HSE06+D3 run on beta-SbO2 finished: volume of the unit cell = 297.6 Å³, number of atoms in the cell = 24, volume per atom = 12.40 Å³
r²SCAN run on tetragonal PtInSi (space group P4/nmm) finished: conventional cell volume (Z = 2) = 111.7 Å³
rev-vdW-DF2 run on MoSeTe (space group P63mc) finished: conventional cell volume (Z = 2) = 136.6 Å³
r²SCAN+rVV10 run on monoclinic PbSnSSe (space group Cm) finished: unit-cell volume (8 atoms) = 212.0 Å³
LDA run on tetragonal CaScAs (space group P4/nmm) finished: cell volume (Z = 2) = 131.4 Å³
PBE run on monoclinic Pd3PtGeSi3 (space group Pm) finished: volume of the unit cell (Z = 1) = 124.2 Å³
r²SCAN+D3(BJ) run on rhombohedral FrBe2BO3F2 (space group R32) finished: volume of the conventional unit cell (hexagonal axes) = 375.2 Å³, number of atoms in the cell = 27
PET-MAD-S 1.6 (machine-learned potential) run on trigonal HfSiC2 (space group P3m1) finished: unit cell volume = 157.0 Å³, number of formula units Z = 3
r²SCAN+rVV10 run on cubic TiSi7C8 (space group F-43m) finished: unit-cell volume (Z = 4) = 681.0 Å³, volume per atom = 10.64 Å³
SevenNet-0 (machine-learned potential) run on w-InN finished: unit cell volume = 64.32 Å³, number of formula units Z = 2, volume per atom = 16.08 Å³
SevenNet-l3i5 (machine-learned potential) run on rhombohedral InAlAsSb (space group R3m) finished: cell volume (hexagonal axes) = 359.4 Å³, number of formula units Z = 3, volume per atom = 29.95 Å³
r²SCAN run on rhombohedral AlBN2 (space group R3m) finished: unit cell volume (hexagonal axes) = 98.38 Å³, number of atoms in the cell = 12, volume per atom = 8.198 Å³
PBEsol run on tetragonal Ni7GeAs2 (space group I4/mmm) finished: cell volume = 244.2 Å³, number of atoms in the cell = 20
r²SCAN+rVV10 run on rhombohedral RbBrF2 (space group R-3m) finished: conventional cell volume (hexagonal axes) = 312.7 Å³, number of atoms in the cell = 12
r²SCAN run on tetragonal ZrInAl (space group I41/amd) finished: unit cell volume (24 atoms) = 478.1 Å³
PET-MAD-S 1.6+D3(BJ) (machine-learned potential) run on rhombohedral SbI3 (space group R-3) finished: volume of the conventional unit cell (hexagonal axes) = 978.3 Å³, number of formula units Z = 6